{"compound": "InPS4", "space_group": "I-4", "system": "(121) surface", "method": "r²SCAN+rVV10", "surface energy [J/m²]": 0.47}
{"compound": "TiNb5C6", "space_group": "C2/m", "method": "r2SCAN", "bulk modulus [GPa]": 305}
{"compound": "La2NiPd3Ga4", "space_group": "P-4m2", "method": "r2SCAN", "states at the Fermi level [per eV per atom]": 0.63}
{"compound": "strontium magnesium tantalate (Sr3MgTa2O9)", "space_group": "P-3m1", "method": "r2SCAN", "remark": "has imaginary modes", "static permittivity": 42.5, "expt.": "static permittivity = 22 (ceramic, at microwave frequency)"}
{"compound": "CuTi4S8", "space_group": "R-3m", "method": "r2SCAN", "permittivity at 633 nm (ε1)": 6.9, "permittivity at 633 nm (ε2)": 11}
{"compound": "Ba2La2NiTe2O12", "space_group": "R-3", "method": "r²SCAN+U", "field gradient Vzz (Ba) [×10²¹ V/m²]": 7.16, "field gradient's asymmetry (Ba)": 0.00, "quadrupole coupling size (Ba) [MHz]": 40.9, "highest NQR line (Ba) [MHz]": 20.4, "field gradient Vzz (La) [×10²¹ V/m²]": -4.44, "field gradient's asymmetry (La)": 0.00}
{"compound": "reidite (ZrSiO4)", "space_group": "I41/a", "system": "at 300 K", "method": "r2SCAN", "cubic forces at classical thermal displacements percent of harmonic": 12, "four phonon percent of heat carrying phonons scattering": 2, "tunnelling percent of conductivity": 2}
{"compound": "tantalum oxynitride (TaON)", "space_group": "I41md", "method": "r2SCAN", "remark": "signs depend on the cell's orientation", "Pockels coefficient (r13) [pm/V]": -7.81, "Pockels coefficient (r51) [pm/V]": -6.85, "Pockels coefficient (r33) [pm/V]": -2.41}